Simulation summary

Within PBEsol+DMFT, Ir2Ni2GeSi in P4mm is found to have an electronic specific heat coefficient C$_{el}$/T of 16.710 mJ/(mol K²).

Ti$_2$Zr$_2$BiSb in No. 63 was studied in PBEsol+DMFT, where its electronic specific heat coefficient C$_{el}$/T equals 20.808 mJ/(mol K²).

Within PBEsol+DMFT, Zr$_4$HfTaMo$_2$C$_8$ in No. 12 (under biaxial strain of -2% in the (001) plane) is found to have an electronic specific heat coefficient C$_{el}$/T of 12.94 mJ/(mol K²).

Within PBEsol+DMFT, the (10-10) surface of layered LiMoO2 in R-3m (4.8 Å film) is found to have an electronic specific heat coefficient C$_{el}$/T of 3.060 mJ/(mol K²).

Mg$_3$Cu$_3$S$_4$Te$_2$ in No. 156 (under 4 GPa) was studied in PBEsol+DMFT, where its electronic specific heat coefficient C$_{el}$/T equals 15.74 mJ/(mol K²).

NiAg$_6$ in No. 166 was studied in PBEsol+DMFT, where its electronic specific heat coefficient C$_{el}$/T equals 11.396 mJ/(mol K²).

Within PBEsol+DMFT, Nb2TaSiGe5 in C2 (+1.2% biaxial strain in the (001) plane) is found to have an electronic specific heat coefficient C$_{el}$/T of 11.160 mJ/(mol K²).

Within PBEsol+DMFT, LaRu$_2$Al$_2$ in No. 139 is found to have an electronic specific heat coefficient C$_{el}$/T of 6.660 mJ/(mol K²).

Within PBEsol+DMFT, Zr3TiCo4Ge4 in Pm is found to have an electronic specific heat coefficient C$_{el}$/T of 27.42 mJ/(mol K²).

CoNi$_2$Se$_4$ in No. 12 (+1% biaxial strain parallel to (010), zero out-of-plane strain) was studied in PBEsol+DMFT, where its electronic specific heat coefficient C$_{el}$/T equals 14.000 mJ/(mol K²).

Within PBEsol+DMFT, V3W5 in Im-3m is found to have an electronic specific heat coefficient C$_{el}$/T of 11.448 mJ/(mol K²).

Within PBEsol+DMFT, Mn2Fe3Ni2 in I4mm is found to have an electronic specific heat coefficient C$_{el}$/T of 67.067 mJ/(mol K²).

TiIrCoAl in No. 216 (at the lattice parameters of HfIrCoAl) was studied in PBEsol+DMFT, where its electronic specific heat coefficient C$_{el}$/T equals 28.416 mJ/(mol K²).

Mo$_6$RhGa in No. 200 was studied in PBEsol+DMFT, where its electronic specific heat coefficient C$_{el}$/T equals 20.432 mJ/(mol K²).

Within PBEsol+DMFT, Ta$_2$Fe$_3$Ni$_4$ in No. 12 is found to have an electronic specific heat coefficient C$_{el}$/T of 80.082 mJ/(mol K²).

Within PBEsol+DMFT, Ta$_2$Mn in No. 140 is found to have an electronic specific heat coefficient C$_{el}$/T of 14.037 mJ/(mol K²).